Ba3N2 (P-3m1, No. 164) by r²SCAN+rVV10 → states at the Fermi level per eV per atom of its element (Ba 5d) 0.15, states at the Fermi level per eV per atom of its element (N 2p) 0.86
La2Ni3IrGa4 (P-4m2, No. 115) by r2SCAN meta-GGA → states at the Fermi level per eV per atom of its element (La 5d) 0.77, states at the Fermi level per eV per atom of its element (La 4f) 0.091, states at the Fermi level per eV per atom of its element (Ni 3d) 0.54, states at the Fermi level per eV per atom of its element (Ir 5d) 0.41, states at the Fermi level per eV per atom of its element (Ga 4s) 0.054, states at the Fermi level per eV per atom of its element (Ga 4p) 0.51
La2Ru (P42/mnm, No. 136) by r2SCAN meta-GGA → states at the Fermi level per eV per atom of its element (La 5d) 0.34, states at the Fermi level per eV per atom of its element (La 4f) 0.033, states at the Fermi level per eV per atom of its element (Ru 4d) 0.15
Sc5Ga (Cmmm) by r2SCAN meta-GGA → states at the Fermi level per eV per atom of its element (Sc 3d) 0.57, states at the Fermi level per eV per atom of its element (Ga 4s) 0.006, states at the Fermi level per eV per atom of its element (Ga 4p) 0.13
SrCaGe3 (Cmcm, No. 63) by r2SCAN meta-GGA → states at the Fermi level per eV per atom of its element (Sr 4d) 0.22, states at the Fermi level per eV per atom of its element (Ca 3d) 0.27, states at the Fermi level per eV per atom of its element (Ge 4s) 0.055, states at the Fermi level per eV per atom of its element (Ge 4p) 0.29
MnNiSb4 (P2/m) by r2SCAN meta-GGA → states at the Fermi level per eV per atom of its element (Mn 3d) 0.44, states at the Fermi level per eV per atom of its element (Ni 3d) 0.36, states at the Fermi level per eV per atom of its element (Sb 5s) 0.040, states at the Fermi level per eV per atom of its element (Sb 5p) 0.31
Ti5Ga2Sb (I4/mcm) by r2SCAN meta-GGA → states at the Fermi level per eV per atom of its element (Ti 3d) 1.10, states at the Fermi level per eV per atom of its element (Ga 4s) 0.009, states at the Fermi level per eV per atom of its element (Ga 4p) 0.18, states at the Fermi level per eV per atom of its element (Sb 5s) 0.004, states at the Fermi level per eV per atom of its element (Sb 5p) 0.059
K3Ca2PdO6 (C2/m, No. 12) by r2SCAN meta-GGA → states at the Fermi level per eV per atom of its element (Ca 3d) 0.075, states at the Fermi level per eV per atom of its element (Pd 4d) 2.01, states at the Fermi level per eV per atom of its element (O 2p) 0.80
Lu5In3 (P63/mcm, No. 193) by r2SCAN meta-GGA → states at the Fermi level per eV per atom of its element (Lu 5d) 1.14, states at the Fermi level per eV per atom of its element (Lu 4f) 0.003, states at the Fermi level per eV per atom of its element (In 5s) 0.019, states at the Fermi level per eV per atom of its element (In 5p) 0.69
Zr2Pt9Zn (P4/mmm, No. 123) by r2SCAN meta-GGA → states at the Fermi level per eV per atom of its element (Zr 4d) 0.15, states at the Fermi level per eV per atom of its element (Pt 5d) 0.63, states at the Fermi level per eV per atom of its element (Zn 3d) 0.006
Sc2Pt3Cu3 (Pmmm, No. 47) by r2SCAN meta-GGA → states at the Fermi level per eV per atom of its element (Sc 3d) 0.44, states at the Fermi level per eV per atom of its element (Pt 5d) 0.19, states at the Fermi level per eV per atom of its element (Cu 3d) 0.17
Ca2PdZn3Al4 (P-4m2, No. 115) by r2SCAN meta-GGA → states at the Fermi level per eV per atom of its element (Ca 3d) 0.43, states at the Fermi level per eV per atom of its element (Pd 4d) 0.25, states at the Fermi level per eV per atom of its element (Zn 3d) 0.013, states at the Fermi level per eV per atom of its element (Al 3p) 0.49
WPt6Au (P4/mmm, No. 123) by r2SCAN meta-GGA → states at the Fermi level per eV per atom of its element (W 5d) 0.72, states at the Fermi level per eV per atom of its element (Pt 5d) 0.59, states at the Fermi level per eV per atom of its element (Au 5d) 0.32
Pd2PtGa (P4/mmm, No. 123) by r2SCAN meta-GGA → states at the Fermi level per eV per atom of its element (Pd 4d) 0.98, states at the Fermi level per eV per atom of its element (Pt 5d) 0.95, states at the Fermi level per eV per atom of its element (Ga 4s) 0.22, states at the Fermi level per eV per atom of its element (Ga 4p) 0.14
NiPtCuIn (F-43m, No. 216) by r2SCAN meta-GGA → states at the Fermi level per eV per atom of its element (Ni 3d) 0.71, states at the Fermi level per eV per atom of its element (Pt 5d) 0.35, states at the Fermi level per eV per atom of its element (Cu 3d) 0.10, states at the Fermi level per eV per atom of its element (In 5s) 0.069, states at the Fermi level per eV per atom of its element (In 5p) 0.32
Y5Zn2Te (I4/mcm) by r2SCAN meta-GGA → states at the Fermi level per eV per atom of its element (Y 4d) 0.84, states at the Fermi level per eV per atom of its element (Zn 3d) 0.017, states at the Fermi level per eV per atom of its element (Te 5s) 0.010, states at the Fermi level per eV per atom of its element (Te 5p) 0.050
MgNbRu2 (P4/mmm, No. 123) by r2SCAN meta-GGA → states at the Fermi level per eV per atom of its element (Nb 4d) 0.36, states at the Fermi level per eV per atom of its element (Ru 4d) 0.46
Ba6RhCuAu2 (R3, No. 146) by r2SCAN meta-GGA → states at the Fermi level per eV per atom of its element (Ba 5d) 0.54, states at the Fermi level per eV per atom of its element (Rh 4d) 0.13, states at the Fermi level per eV per atom of its element (Cu 3d) 0.022, states at the Fermi level per eV per atom of its element (Au 5d) 0.016
TiPdAgAl (F-43m, No. 216) by r2SCAN meta-GGA → states at the Fermi level per eV per atom of its element (Ti 3d) 1.22, states at the Fermi level per eV per atom of its element (Pd 4d) 0.19, states at the Fermi level per eV per atom of its element (Ag 4d) 0.098, states at the Fermi level per eV per atom of its element (Al 3p) 0.26
Ba5Pt2Au5 (C2/m, No. 12) by r2SCAN meta-GGA → states at the Fermi level per eV per atom of its element (Ba 5d) 0.61, states at the Fermi level per eV per atom of its element (Pt 5d) 0.21, states at the Fermi level per eV per atom of its element (Au 5d) 0.061
Sr2SnGe2 (Cmmm, No. 65) by r2SCAN meta-GGA → states at the Fermi level per eV per atom of its element (Sr 4d) 0.23, states at the Fermi level per eV per atom of its element (Sn 5s) 0.063, states at the Fermi level per eV per atom of its element (Sn 5p) 0.37, states at the Fermi level per eV per atom of its element (Ge 4s) 0.026, states at the Fermi level per eV per atom of its element (Ge 4p) 0.22
BaIrSn5 (P4/mmm, No. 123) by r2SCAN meta-GGA → states at the Fermi level per eV per atom of its element (Ba 5d) 0.12, states at the Fermi level per eV per atom of its element (Ir 5d) 0.32, states at the Fermi level per eV per atom of its element (Sn 5s) 0.050, states at the Fermi level per eV per atom of its element (Sn 5p) 0.24
Co4AuSe8 (F-43m, No. 216) by r2SCAN meta-GGA → states at the Fermi level per eV per atom of its element (Co 3d) 0.73, states at the Fermi level per eV per atom of its element (Au 5d) 0.40, states at the Fermi level per eV per atom of its element (Se 4p) 0.59
LaPdCuGa (R3m, No. 160) by r2SCAN meta-GGA → states at the Fermi level per eV per atom of its element (La 5d) 0.88, states at the Fermi level per eV per atom of its element (La 4f) 0.096, states at the Fermi level per eV per atom of its element (Pd 4d) 0.26, states at the Fermi level per eV per atom of its element (Cu 3d) 0.15, states at the Fermi level per eV per atom of its element (Ga 4s) 0.034, states at the Fermi level per eV per atom of its element (Ga 4p) 0.80
Ti4In (Immm, No. 71) by r2SCAN meta-GGA → states at the Fermi level per eV per atom of its element (Ti 3d) 0.71, states at the Fermi level per eV per atom of its element (In 5s) 0.014, states at the Fermi level per eV per atom of its element (In 5p) 0.18
Zr2VAlN (P4/mmm, No. 123) by r2SCAN meta-GGA → states at the Fermi level per eV per atom of its element (Zr 4d) 1.03, states at the Fermi level per eV per atom of its element (V 3d) 1.07, states at the Fermi level per eV per atom of its element (Al 3p) 0.25, states at the Fermi level per eV per atom of its element (N 2p) 0.083
Sc2NbCo5B2 (P4/mbm, No. 127) by r2SCAN meta-GGA → states at the Fermi level per eV per atom of its element (Sc 3d) 0.20, states at the Fermi level per eV per atom of its element (Nb 4d) 0.50, states at the Fermi level per eV per atom of its element (Co 3d) 0.32, states at the Fermi level per eV per atom of its element (B 2p) 0.14
TmRh3B (Pm-3m) by r2SCAN meta-GGA → states at the Fermi level per eV per atom of its element (Tm 5d) 0.053, states at the Fermi level per eV per atom of its element (Rh 4d) 0.97, states at the Fermi level per eV per atom of its element (B 2p) 0.020
BaPtAl4Ge2 (R-3m, No. 166) by r2SCAN meta-GGA → states at the Fermi level per eV per atom of its element (Ba 5d) 0.37, states at the Fermi level per eV per atom of its element (Pt 5d) 0.095, states at the Fermi level per eV per atom of its element (Al 3p) 0.27, states at the Fermi level per eV per atom of its element (Ge 4s) 0.009, states at the Fermi level per eV per atom of its element (Ge 4p) 0.43
NiPd4Cu5 (P4/mmm, No. 123) by r2SCAN meta-GGA → states at the Fermi level per eV per atom of its element (Ni 3d) 1.99, states at the Fermi level per eV per atom of its element (Pd 4d) 0.35, states at the Fermi level per eV per atom of its element (Cu 3d) 0.23
K6SnF12 (R-3) by r2SCAN meta-GGA → states at the Fermi level per eV per atom of its element (Sn 5s) 0.00, states at the Fermi level per eV per atom of its element (Sn 5p) 0.00, states at the Fermi level per eV per atom of its element (F 2p) 1.06
CoRh4Zn2Ge (P4/mmm, No. 123) by r2SCAN meta-GGA → states at the Fermi level per eV per atom of its element (Co 3d) 0.39, states at the Fermi level per eV per atom of its element (Rh 4d) 0.31, states at the Fermi level per eV per atom of its element (Zn 3d) 0.008, states at the Fermi level per eV per atom of its element (Ge 4s) 0.022, states at the Fermi level per eV per atom of its element (Ge 4p) 0.092